crystal & space group & theory & remark & net magnetic moment per formula unit [μB] \\
\hline
TbOs$_2$SiC & Cmcm & r2SCAN & 4f moments left out & 0.00 \\